First-principles data

## Li₅Nd₃C₂ (P4/mmm)
r²SCAN+rVV10 results
remark: 4f moments left out
magnetic moment: 0.00 μ_B/atom

## Zn₃PBr₃ (Pm)
r²SCAN+rVV10 results
magnetic moment: 0.00 μ_B/atom

## Ba₄PbBi₃O₁₂ (R3̄)
r2SCAN results
magnetic moment: 0.00 μ_B/atom

## GdLu3S6 (P21/m)
r²SCAN+rVV10 results
magnetic moment: 0.70 μ_B/atom

## KAgI₂ (I4/mcm)
PBEsol results
magnetic moment: 0.00 μ_B/atom

## BaHgSe2 (I4/mcm)
r²SCAN+rVV10 results
magnetic moment: 0.00 μ_B/atom

## LaTeCl (P4/nmm)
r²SCAN+D4 results
magnetic moment: 0.00 μ_B/atom

## fischesserite Ag₃AuSe₂
r²SCAN+rVV10 results
magnetic moment: 0.00 μ_B/atom

## Li₆Mg₃N₄ (P3m1)
r2SCAN results
magnetic moment: 0.00 μ_B/atom

## ThUO2N2 (R-3m)
r²SCAN+rVV10 results
magnetic moment: 0.00 μ_B/atom

## K₂BeGeSe₄ (I4̄2m)
r²SCAN+rVV10 results
magnetic moment: 0.00 μ_B/atom

## CuScOS (P4/nmm)
r2SCAN results
magnetic moment: 0.00 μ_B/atom

## Ca₂FeWO₆ (P1̄)
r²SCAN+U results
magnetic moment: 0.00 μ_B/atom

## Tc2H (P-31m)
r2SCAN results
magnetic moment: 0.00 μ_B/atom

## monoclinic As₂Se₃
r²SCAN+rVV10 results
magnetic moment: 0.00 μ_B/atom

## Ra7SrO8 (P4/mmm)
r²SCAN+rVV10 results
magnetic moment: 0.00 μ_B/atom

## Li₉Fe₅O₁₄ (P1̄)
r²SCAN+U results
magnetic moment: 0.00 μ_B/atom

## Ti₂OF₅ (Imm2)
r²SCAN+U results
magnetic moment: 0.12 μ_B/atom

## Sn(NH3)Br2 (Cm)
r²SCAN+rVV10 results
magnetic moment: 0.00 μ_B/atom

## Pr₂NiCrO₆ (P2₁/c)
r²SCAN+U results
remark: 4f moments left out
magnetic moment: 0.40 μ_B/atom

## PbSn(PO₄)₂ (R3̄)
PBEsol results
magnetic moment: 0.00 μ_B/atom

## LaB3O6 (P21)
PBE results
magnetic moment: 0.00 μ_B/atom

## BaPtO3 (P63/mmc)
PBE results
magnetic moment: 0.00 μ_B/atom

## fluorite-type BaF₂
optB86b-vdW results
magnetic moment: 0.00 μ_B/atom